* Se8Sn2TiW [C2/m], using the WTiSn2S8 cell parameters: WC density of states within about 0.4 eV of the Fermi energy 0.463 states/eV per atom
* Ba6Mg7 [R-3m], lead-on-magnesium substitution (3-fold site), 1/14 substitution: GAM density of states within about 0.4 eV of the Fermi energy 1.011 states/eV per atom
* Hf2SSe5Ti [P1]: rev-vdW-DF2 density of states within about 0.4 eV of the Fermi energy 0.218 states/eV per atom
* MoP [P3m1]: v2-sregTM density of states within about 0.4 eV of the Fermi energy 0.413 states/eV per atom